DFT results

Calculations on Zn4N2Te (R3) with r2SCAN yield a total spin moment per formula unit of 0.00 μB. Calculations on TlBiF6 (Fm-3m) with HSE06 yield a total spin moment per formula unit of 0.00 μB. With r2SCAN+rVV10, we obtain for NaBa2Ta3O10 (I-4m2) a total spin moment per formula unit of 0.00 μB. Calculations on RhCo (P-6m2) with PBEsol yield a total spin moment per formula unit of 2.51 μB. With r2SCAN, we obtain for Ni7Zn9 (P4/mmm) a total spin moment per formula unit of 0.00 μB. With r2SCAN, we obtain for ScFeNiAl (F-43m) a total spin moment per formula unit of 0.00 μB. Calculations on TaWCrN3 (P-6) with r2SCAN (remark: another spin order may be lower) yield a total spin moment per formula unit of 2.15 μB. Calculations on TaSe3 (P2_1/m) with r2SCAN+D4 yield a total spin moment per formula unit of 0.00 μB. With PBEsol, we obtain for Fe2P-type Ni2P a total spin moment per formula unit of 0.00 μB. With r2SCAN+rVV10, we obtain for Au2ScInO4 (R-3m) a total spin moment per formula unit of 0.00 μB. Calculations on Ba3BeO4 (R-3c) with r2SCAN yield a total spin moment per formula unit of 0.00 μB. Calculations on Zr5AlSb2 (I4/mcm) with r2SCAN+rVV10 yield a total spin moment per formula unit of 0.00 μB. Calculations on LaCu2Si2 (I4/mmm) with r2SCAN yield a total spin moment per formula unit of 0.00 μB. With HSE06, we obtain for PrBiS2Cl2 (P4mm) (remark: another spin order may be lower) a total spin moment per formula unit of 2.00 μB. With r2SCAN, we obtain for CuGaSeS (I2_12_12_1) a total spin moment per formula unit of 0.00 μB. Calculations on La5Rh (C2/m) with r2SCAN yield a total spin moment per formula unit of 0.00 μB.